At the r2SCAN meta-GGA level, RbLiCd3O4 (space group Cm) shows a field gradient Vzz (Rb) of 5.90 ×10²¹ V/m², a field gradient's asymmetry (Rb) of 0.14, a quadrupole coupling size (Rb) of 19.1 MHz, a highest NQR line (Rb) of 9.56 MHz, a field gradient Vzz (Li) of 0.128 ×10²¹ V/m² and a field gradient's asymmetry (Li) of 0.94.
According to r²SCAN+rVV10 shifted to the HSE06 gap, rhombohedral CsCmS2 (space group R-3m) has a refractive index at long wavelengths of 2.24, an electronic permittivity of 5.01, a refractive index at 589 nm of 2.36, a birefringence at long wavelengths of 0.103, a birefringence at 589 nm of 0.143 and a Abbe number of 12.
At the r2SCAN meta-GGA level, hexagonal Fe4HfB (space group P6/mmm) shows an electrons per atom (filled shells, Hf 5d) of 3.0, a band centre from the Fermi level (filled shells, Hf 5d) of -2.77 eV, an electrons per atom (filled shells, Fe 3d) of 6.8, a band centre from the Fermi level (filled shells, Fe 3d) of -2.73 eV, an electrons per atom (filled shells, B 2p) of 2.8 and a band centre from the Fermi level (filled shells, B 2p) of -4.36 eV.
At the r²SCAN + SOC level, monoclinic Cu3AsSeS3 (space group Cm) (remark: The undoped crystal's own electrons and holes change the coefficient by 10 μV/K or more up to 10²⁰ per cm³ at 300 K, up to 10²¹ at 600 K and up to 10²¹ at 900 K, and the second set's often at heavier doping and lower temperature too. Those values hang on the overlap, and on giving electrons and holes the same relaxation time. r2SCAN can close a real gap. HSE06 gives these bands a gap of 0.39 eV) shows a undoped conductivity over relaxation time (third, 300 K) of 12 ×10¹⁸ per Ω m s, a undoped conductivity over relaxation time (third, 600 K) of 16 ×10¹⁸ per Ω m s and a undoped conductivity over relaxation time (third, 900 K) of 20 ×10¹⁸ per Ω m s.
According to MACE-MPA-0 (machine-learned potential), cubic Ba2AlTaO6 (barium aluminum tantalate) (space group Fm-3m) has a lowest optical phonon at the zone centre (negative if imaginary) of 132.9 cm⁻¹.
At the r²SCAN with HSE06 band edges level, P vacancy in BeGeP2 (space group I-42d) (in the growth that favours it most) shows a formation energy with Fermi level at valence band top (charge +1) of 1.60 eV, a formation energy with Fermi level at valence band top (charge 0) of 2.14 eV and a formation energy with Fermi level at valence band top (charge -1) of 3.25 eV.
At the r2SCAN meta-GGA level, tetragonal In3AuCa4 (space group P4/mmm) shows a states at Fermi level with spin-orbit coupling of 0.48 per eV per atom.
According to r2SCAN meta-GGA, tetragonal Nb2TiC3(001) surface (space group I4/mmm) has a work function of 3.57 eV.
At the r²SCAN with HSE06 band edges level, a vanadium-for-Lu substitution in orthorhombic LaLuO3 (lanthanum lutetium oxide) (space group Pnma) shows a transition level above valence band (+2/+1) of 2.20 eV, a transition level below conduction band (+2/+1) of 4.17 eV, a transition level above valence band (+1/0) of 2.83 eV, a transition level below conduction band (+1/0) of 3.54 eV, a transition level above valence band (0/-1) of 3.87 eV and a transition level below conduction band (0/-1) of 2.50 eV.
At the Stillinger-Weber (force field) level, Hg2Zn5S7 (space group I-4m2) (-3% biaxial strain in the (001) plane, other dimensions held) shows an energy relative to the unstrained cell of 20.42 meV/atom and a mean in-plane stress, positive in tension of -5.573 GPa.
At the perturbation theory (r²SCAN) level, trigonal Mg2BaP2 (space group P-3m1) shows an electronic permittivity, as AMSET was given it of 7.2.
According to r2SCAN meta-GGA, orthorhombic Ru4Hf3Ge4 (space group Immm) has a lattice constant a of 3.876 Å, a lattice constant b of 6.973 Å, a lattice constant c of 13.22 Å, a density of 11.44 g/cm³ and a mean distance to the nearest neighbour of 2.534 Å.
According to PET-OMat-S (machine-learned potential), monoclinic SnCo4Sc8Sb3 (space group Cm) (remark: without LO-TO splitting) has a highest zone-center phonon of 269 cm-1.
According to r2SCAN meta-GGA, the point defect Ag_Mg (next to 2 Al, 2 In and 8 Mg) in tetragonal AlInMg6 (space group P4/mmm) (4.17% Ag) has a density of states within about 0.4 eV of the Fermi level of 0.382 states/eV per atom.
At the r²SCAN+rVV10 level, the (331) surface plane of cubic Cs2GeCl6 (caesium hexachlorogermanate) (space group Fm-3m) (terminated by 2 Cl, with CsCl beneath, from the bulk band edges) shows a surface electron affinity of 4.76 eV.
At the HSE06 hybrid DFT level, Nb2O2F3 (space group C2/c) shows a sizes of the largest moments within atomic spheres (Nb) of 0.21 μB.
At the HISS level, Ba2CeSnO6 (space group Fm-3m) shows a theoretical smallest direct gap of 5.220 eV.
At the r2SCAN meta-GGA level, orthorhombic Nb8BaO14 (space group Pbam) shows an electron density of states mass of 1.6 m_e, an effective density of conduction states at 300 K of 5.1e+19 per cm³, a distance to the next conduction band of 0.11 eV, a hole mass of 3.4 m_e, a hole density of states mass of 7.6 m_e and an effective density of valence states at 300 K of 5.3e+20 per cm³.
According to HSE06 hybrid DFT, F on O's site in Zr3GeO8 (space group I-42m) (site 8i at 0.21 0.21 0.41) (remark: further charges may be stable) has a transition level above valence band (+1/-1) of 4.55 eV and a transition level below conduction band (+1/-1) of 1.17 eV.
According to TASK, a two-dimensional crystal of In2Te3 (indium sesquitelluride) has an ionization potential of 5.40 eV.
According to r2SCAN meta-GGA, tetragonal BiPd2Ti (space group P4/mmm) has a plasma frequency of 4.84 eV, a rms Fermi velocity of 5.43 ×10⁵ m/s, a resistivity times mean free path of 13.2 ×10⁻¹⁶ Ω m², a lowest plasma frequency of 3.84 eV, a highest plasma frequency of 5.27 eV and a resistivity times mean free path along best axis of 12.3 ×10⁻¹⁶ Ω m².
At the r2SCAN meta-GGA level, orthorhombic In2Ca8SiN4 (space group Ibam) shows a shear modulus of 29.6 GPa, a Young's modulus of 73.4 GPa, a Poisson ratio of 0.24, a density of 3.11 g/cm³, a hydrostatic bulk modulus of 47.1 GPa and a universal anisotropy index of 0.45.
According to r2SCAN meta-GGA, tetragonal InZnAgTi (space group P4mm) has a plasma frequency of 3.77 eV, a rms Fermi velocity of 5.63 ×10⁵ m/s, a resistivity times mean free path of 20.1 ×10⁻¹⁶ Ω m², a lowest plasma frequency of 3.02 eV, a highest plasma frequency of 4.10 eV and a resistivity times mean free path along best axis of 16.8 ×10⁻¹⁶ Ω m².
At the r²SCAN+rVV10 level, wurtzite magnesium telluride(21-30) surface (space group P6_3mc) (MgTe-terminated, with MgTe beneath, from the bulk band edges) shows a surface ionization energy of 6.15 eV.
According to PBEsol+DMFT, V2C (space group P-3m1) has a largest lasting moment of a d shell in the paramagnet of 0.095 μB, a largest instantaneous moment of a d shell of 1.770 μB and a mass enhancement of the quasiparticles of 1.211.
At the r2SCAN meta-GGA level, full-Heusler PbPd2Sc shows a colour CIELAB (L*) of 70, a colour CIELAB (a*) of 11, a colour CIELAB (b*) of 5 and a colour CIELAB (C*) of 12.
At the r2SCAN meta-GGA level, orthorhombic NbTi3B4 (space group Amm2) shows a volume of 10.8 Å³/atom.
According to r²SCAN with HSE06 band edges, Li on Mg's site in MgZrN2 (space group R-3m) has a transition level above valence band (0/-1) of 0.01 eV and a transition level below conduction band (0/-1) of 2.04 eV.
According to r2SCAN meta-GGA, tetragonal SnGa2Rh5La2 (space group P4/mbm) has a plasma frequency of 3.18 eV, a rms Fermi velocity of 4.91 ×10⁵ m/s, a resistivity times mean free path of 25.6 ×10⁻¹⁶ Ω m², a lowest plasma frequency of 2.30 eV, a highest plasma frequency of 4.43 eV and a resistivity times mean free path along best axis of 13.7 ×10⁻¹⁶ Ω m².
According to r2SCAN meta-GGA, orthorhombic Sn2SrBa3O8 (space group Amm2) has a formation energy of -2.65 eV/atom.
According to r²SCAN with HSE06 band edges, the point defect N_S in 3R β-cuprous thiocyanate (space group R3m) (in equilibrium with the phases into which the crystal would decompose) has a formation energy with Fermi level at valence band top (charge 0) of 0.60 eV and a formation energy with Fermi level at valence band top (charge -1) of 1.49 eV.
According to PET-OMat-S (machine-learned potential), K2LiP (space group R3m) (remark: doubtful: it relaxed to a cell whose proportions differ from the given one's by over 8%) has a formation energy of -0.33 eV/atom.